r²SCAN gives Zn8Y in I4/mmm an interband ε2 at 3 eV of 14 and an interband ε2 at 5 eV of 4.6. r²SCAN predicts that LaNiPdGa in P-3m1 has an interband ε2 at 0.5 eV of 79, an interband ε2 at 0.75 eV of 38, an interband ε2 at 1 eV of 23, an interband ε2 at 1.25 eV of 16, an interband ε2 at 1.5 eV of 14 and an interband ε2 at 2 eV of 13. r²SCAN predicts that Al3GaNi2 in P-4m2 has an interband ε2 at 0.5 eV of 53, an interband ε2 at 0.75 eV of 33, an interband ε2 at 1 eV of 13, an interband ε2 at 1.25 eV of 6.6, an interband ε2 at 1.5 eV of 4.3 and an interband ε2 at 2 eV of 6.0. r²SCAN gives Sc4SrO6 in Cmcm an interband ε2 at 3 eV of 0.60 and an interband ε2 at 5 eV of 0.82. r²SCAN+rVV10 predicts that La6PTe3S2 in C2/m has an interband ε2 at 0.5 eV of 80, an interband ε2 at 0.75 eV of 25, an interband ε2 at 1 eV of 22, an interband ε2 at 1.25 eV of 13, an interband ε2 at 1.5 eV of 5.3 and an interband ε2 at 2 eV of 2.2. r²SCAN predicts that ZnRh3 in Cmmm has an interband ε2 at 3 eV of 12 and an interband ε2 at 5 eV of 6.0. r²SCAN gives Ca2Ge2Si in C2/m an interband ε2 at 3 eV of 16 and an interband ε2 at 5 eV of 7.5. r²SCAN+rVV10 predicts that AlCu2GeTe4 in I-42m has an interband ε2 at 3 eV of 8.9 and an interband ε2 at 5 eV of 9.2. r²SCAN gives La3Ni2 in R-3c an interband ε2 at 3 eV of 14 and an interband ε2 at 5 eV of 4.8. r²SCAN predicts that Ga2Pt3Pd3 in Pmmm has an interband ε2 at 3 eV of 16 and an interband ε2 at 5 eV of 6.1. r²SCAN predicts that BaGe6 in Cmcm has an interband ε2 at 3 eV of 25 and an interband ε2 at 5 eV of 8.4. r²SCAN predicts that InNi12Sb3 in P4/mmm has an interband ε2 at 0.5 eV of 33, an interband ε2 at 0.75 eV of 52, an interband ε2 at 1 eV of 61, an interband ε2 at 1.25 eV of 53, an interband ε2 at 1.5 eV of 44 and an interband ε2 at 2 eV of 18. r²SCAN gives SrCaCuGeSi2 in Fmmm an interband ε2 at 0.5 eV of 14, an interband ε2 at 0.75 eV of 15, an interband ε2 at 1 eV of 14, an interband ε2 at 1.25 eV of 9.6, an interband ε2 at 1.5 eV of 9.4 and an interband ε2 at 2 eV of 13. r²SCAN gives Ga5CoYb in P4/mmm an interband ε2 at 3 eV of 21 and an interband ε2 at 5 eV of 7.0. r²SCAN predicts that Y2Ru in P-62m has an interband ε2 at 3 eV of 18 and an interband ε2 at 5 eV of 4.9. r²SCAN predicts that Al4Pd2MgSc in Amm2 has an interband ε2 at 0.5 eV of 77, an interband ε2 at 0.75 eV of 60, an interband ε2 at 1 eV of 33, an interband ε2 at 1.25 eV of 24, an interband ε2 at 1.5 eV of 20 and an interband ε2 at 2 eV of 19.